Simulation summary

We ran GGA-PBEsol on orthorhombic NiSc intermetallic [No. 63] and found that its density is 5.410 g/cc, its nearest-neighbor distance averaged over all atoms is 2.559 Å, its lattice constant a is 3.320 Å, its unit-cell parameter b is 9.321 Å, its length of lattice vector c is 4.112 Å and its mean bond length between the Sc site and its 7 nearest neighbours is 2.673 Å. When Ga on the Ge site (GaGe) in tetragonal GeO₂ is calculated with r²SCAN with HSE06 band edges (remark: further charges may be stable), the (1-/0) level relative to the valence band maximum is 0.66 eV and the (1-/0) level's depth below the conduction band minimum is 3.07 eV. When monoclinic InSbSe [No. 6] (at 600 K) is calculated with r²SCAN+rVV10, the cubic anharmonicity of the forces at classical thermal amplitudes as a percentage of the harmonic term is 27, the percent of heat-carrying phonon scattering due to four-phonon processes is 23 and the percentage contribution of tunneling to thermal conductivity is 3. We ran r2SCAN meta-GGA on monoclinic HfPd₂Au₂ intermetallic [No. 12] and found that its shear modulus is 58.1 GPa, its Young's modulus of elasticity is 157 GPa, its Poisson's ratio ν is 0.35, its density is 15.6 g/cc, its bulk modulus of elasticity is 175 GPa and its universal anisotropy factor AU is 0.75. When tetragonal V₂CoPt intermetallic [No. 123] is calculated with r2SCAN meta-GGA, the E_form is -0.35 eV/atom. We ran r²SCAN+rVV10 on Ta2VTe6 [C2/m] (remark: metallic, and in good metals electrons carry most of the heat) and found that its Pugh's ratio B/G is 1.53, its vl is 2.72 km s⁻¹, its transverse sound velocity is 1.61 km s⁻¹, its vm is 1.78 km s⁻¹, its θ_Debye is 175 K and its glass limit of κ_lat is 0.36 W/(m K). When tetragonal NbPtGa₂ intermetallic [No. 123] is calculated with r2SCAN meta-GGA, the number of electrons in occupied 4d states per Nb atom is 4.5, the niobium 4d band centre (filled states only, Fermi level at zero) is -2.61 eV, the number of electrons in occupied 5d states per Pt atom is 8.9, the platinum 5d band centre (filled states only, Fermi level at zero) is -3.67 eV, the number of electrons in occupied 4s states per Ga atom is 1.0 and the gallium 4s band centre (filled states only, Fermi level at zero) is -7.28 eV. When orthorhombic NbRuPtCu intermetallic [No. 47] is calculated with r2SCAN meta-GGA, the number of electrons in occupied 4d states per Nb atom is 4.1, the niobium 4d band centre (filled states only, Fermi level at zero) is -3.71 eV, the number of electrons in occupied 4d states per Ru atom is 7.4, the ruthenium 4d band centre (filled states only, Fermi level at zero) is -2.82 eV, the number of electrons in occupied 5d states per Pt atom is 8.9 and the platinum 5d band centre (filled states only, Fermi level at zero) is -4.27 eV. We ran GGA-PBEsol on trigonal ReFePt intermetallic [No. 156] (remark: not the ground state) and found that its min. optical phonon freq. at Γ (imag. as negative) is 80.74 cm^-1. We ran r2SCAN meta-GGA on 2H-ScCuO₂ [No. 194] (at 600 K) and found that its frequency ω at which the normalized cumulative κL reaches 50% is 71 cm^-1 and its frequency ω at which the normalized cumulative κL reaches 90% is 266 cm^-1. We ran r2SCAN meta-GGA on tetragonal BiLaO₂Te [No. 107] (at 300 K) and found that its 50% thermal conductivity accumulation frequency at 100 nm grain size is 62 cm^-1 and its 90% thermal conductivity accumulation frequency at 100 nm grain size is 343 cm^-1. When orthorhombic HfPd₃Au₂ intermetallic [No. 65] is calculated with r2SCAN meta-GGA, the density of states at the Fermi level with spin-orbit coupling is 0.32 per eV per atom.